{"compound": "Sr24Hf5SiO36", "space_group": "P-3, trigonal", "method": "DFT (r2SCAN)", "net magnetic moment [μB/formula unit]": 0.00}
{"compound": "Cr2NiAu", "space_group": "P4/mmm, tetragonal", "method": "DFT-LDA", "net magnetisation [μB per formula unit]": 0.00}
{"compound": "TlMn3Te4", "space_group": "P6_3/mmc, hexagonal", "method": "DFT (r2SCAN)", "net magnetisation [μB per formula unit]": 4.23}
{"compound": "manganese orthotitanate", "space_group": "P4_322, tetragonal", "method": "r2SCANh", "total magnetic moment [μB per formula unit]": 0.00}
{"compound": "Sr2Sn", "space_group": "P4_2/mnm, tetragonal", "method": "DFT (r2SCAN)", "total spin moment [μB per formula unit]": 0.00}
{"compound": "Rb(HF)F·H2O", "space_group": "Pc, monoclinic", "method": "r2SCAN+rVV10", "net moment per formula unit [μB]": 0.00}
{"compound": "MgAl2SiP4", "space_group": "Pmn21", "method": "DFT (r2SCAN)", "net moment [μB/formula unit]": 0.00}
{"compound": "AlAm2TaO6", "space_group": "I4/m, tetragonal", "method": "DFT (r2SCAN)", "magnetic moment per formula unit [μB]": 0.00}
{"compound": "Mg2InSbN4", "space_group": "Pmn2_1, orthorhombic", "method": "r2SCAN+rVV10", "total magnetic moment per formula unit [μB]": 0.00}
{"compound": "Ir2InB2", "space_group": "I4/mmm, tetragonal", "method": "DFT (r2SCAN)", "magnetic moment [μB per formula unit]": 0.00}
{"compound": "FeNi2Pt", "space_group": "P4/mmm, tetragonal", "method": "r2SCAN+rVV10", "net magnetic moment [μB/formula unit]": 5.23}
{"compound": "Mg3PtAg2", "space_group": "P-3m1, trigonal", "method": "DFT (r2SCAN)", "magnetic moment [μB/formula unit]": 0.00}
{"compound": "Zr3NbFe8", "space_group": "P-4m2, tetragonal", "method": "r2SCAN+rVV10", "net magnetic moment [μB/formula unit]": 14.67}
{"compound": "Na6WNiAs4", "space_group": "I222, orthorhombic", "method": "r2SCAN+rVV10", "magnetic moment [μB per formula unit]": 0.00}
{"compound": "CdMnSe2", "space_group": "P3m1, trigonal", "method": "r2SCAN+rVV10", "remark": "other calculations of this phase find no net moment", "magnetic moment [μB per formula unit]": 5.0}
{"compound": "Co47BeSi23B", "space_group": "Pm, monoclinic", "method": "DFT (r2SCAN)", "magnetic moment [μB/formula unit]": 35.41}